| crystal | space group | functional | formation enthalpy [eV atom⁻¹] |
|---|---|---|---|
| C7H16N2O9 | P21212 | r2SCAN+rVV10 | -0.7 |